Calculated properties

We ran r²SCAN on a neutral missing vanadium atom in V₅Mo₄Mn (space group P4/mmm) (at (0, 0, 0.4), Wyckoff 2g, in the V-rich regime) and found that its energy of formation with atoms fixed at their unrelaxed positions is 3.42 eV and its ΔM_net is 2.4 Bohr magnetons.
We ran r²SCAN on a neutral missing oxygen atom in Ba₂TiSi₂O₈ (space group P4bm) (O-rich chemical potential, lattice site 4c, frac. coords. [0.37, 0.87, 0.79]) and found that its energy of formation with atoms fixed at their unrelaxed positions is 6.03 eV and its ΔM_net is 0.0 Bohr magnetons.
When a neutral missing cadmium atom in ordered Cd₀.₇₅Zn₀.₂₅Te (space group P4̄3m) (Cd-rich chemical potentials) is calculated with r2SCAN+rVV10, the energy of formation with atoms fixed at their unrelaxed positions is 3.13 eV and the ΔM_net is 0.0 Bohr magnetons.
We ran r2SCAN+rVV10 on a neutral missing phosphorus atom in CuIn₂PSe₂ (space group I4̄m2) (P-rich chemical potentials) and found that its energy of formation with atoms fixed at their unrelaxed positions is 2.81 eV.
We ran r²SCAN on a neutral missing vanadium atom in β-V₃S (8h site at (0.6, 0.25, 0), V-rich conditions) and found that its energy of formation with atoms fixed at their unrelaxed positions is 1.39 eV and its ΔM_net is 0.0 Bohr magnetons.
When a neutral missing aluminum atom in Mn₃Al₉Si (space group P6₃/mmc) (12k site at (0.2, 0.41, 0.56), Al-rich conditions) is calculated with r²SCAN, the energy of formation with atoms fixed at their unrelaxed positions is 1.49 eV and the ΔM_net is 0.4 Bohr magnetons.
We ran r²SCAN on a neutral missing rubidium atom in Rb₂Cu(H₂P₂O₇)₂·2H₂O (space group P1̄) (Rb-rich chemical potentials) and found that its energy of formation with atoms fixed at their unrelaxed positions is 5.00 eV and its ΔM_net is 1 Bohr magnetons.
When a neutral missing beryllium atom in B3 beryllium telluride (Be-rich chemical potentials) is calculated with r²SCAN, the energy of formation with atoms fixed at their unrelaxed positions is 2.59 eV and the ΔM_net is 0.0 Bohr magnetons.